Calculated properties

compound; space group; method; remark; result
tetragonal indium monotelluride; I4/mcm; r²SCAN; -; "volume of the conventional unit cell 533.4 Å³; number of atoms in the cell 16"
LiFeTi₂O₆ (lithium iron titanium oxide); R3; PBEsol; not the ground state; "unit-cell volume (hexagonal axes) 298.6 Å³; number of atoms in the cell 30"
Ta-Nb-Ru compound Ta₂Nb₂Ru; I4/mmm; SevenNet-l3i5 (machine-learned potential); -; unit cell volume (10 atoms) 173.0 Å³
melilite-type Ba₂Ge₂OS₆Zn; -; r²SCAN; -; "volume of the unit cell 602.4 Å³; number of atoms in the cell 24"
CsYHgSe₃ (cesium yttrium mercury selenide); Cmcm; PBE; -; "unit-cell volume 786.7 Å³; number of formula units Z 4; volume per atom 32.78 Å³"
GaAlP2; R3m; PET-OMat-S (machine-learned potential); -; "cell volume V (hexagonal axes) 250.5 Å³; number of atoms in the cell 12"
Eu-Mn-In compound EuMnIn₄; Pmma; PBE+U; -; "unit cell volume 300.4 Å³; number of atoms in the cell 12; volume per atom 25.03 Å³"
Mo₆S₃₈Se₄W₃; C2; HSE06+D3; -; "unit cell volume 2311 Å³; number of formula units Z 2"
VIr₂NiSi₄ (vanadium iridium nickel silicide); P4/mmm; PET-OMat-S (machine-learned potential); -; "conventional cell volume 101.6 Å³; number of atoms in the cell 8; volume per atom 12.70 Å³"
LaAgF₄ (lanthanum silver fluoride); P3; r²SCAN; -; "volume of the unit cell 263.0 Å³; number of formula units Z 3; volume per atom 14.61 Å³"
C₈H₁₅AlN₄O₈P₂; P-1; r2SCAN+rVV10; -; "unit cell volume (76 atoms) 721.2 Å³; volume per atom 9.490 Å³"
BaSrCeFeO6; F-43m; r²SCAN; -; conventional cell volume (40 atoms) 548.6 Å³